{"compound": "NiPdPtGa", "space_group": "Pmmm", "method": "r2SCAN", "bulk modulus K [GPa]": 201}